First-principles data

HSE06+D3(BJ) run on CTe2 (Ibam), at 6 GPa finished: computed band gap = 0.00 eV
DFT (LDA) run on As2SSe3Sr (P1), P1 ordering, 59% unlike pairs finished: computed band gap = 0.98 eV
r2SCAN+rVV10 run on BaSe2S (Cmm2) finished: computed band gap = 1.44 eV
hybrid DFT (HSE06) run on Al4FeO7 (Cmcm) finished: computed band gap = 3.14 eV
hybrid DFT (HSE06) run on Ge2STe (P2_1/m) finished: computed band gap = 0.89 eV
hybrid DFT (HSE06) run on C8H12N2O5 (P-1) finished: computed band gap = 5.97 eV
hybrid DFT (HSE06) run on La4S2SbTe (Imma) finished: computed band gap = 0.00 eV
hybrid DFT (HSE06) run on La2Cu2O5 (P42/m) finished: computed band gap = 0.00 eV
HISS run on SSe6Sn4Te (P3m1) finished: computed band gap = 0.00 eV
MS2 run on CaCl4CsRb (I4mm), (001)-plane biaxial strain: -1.2% finished: computed band gap = 5.71 eV
HSEsol run on Ag8Ga7Mg16SbTe32 (I-42m) finished: computed band gap = 1.37 eV
HSE06+D3(BJ) run on C2H2Cl4 (P2_1/c), at 2 GPa finished: computed band gap = 6.51 eV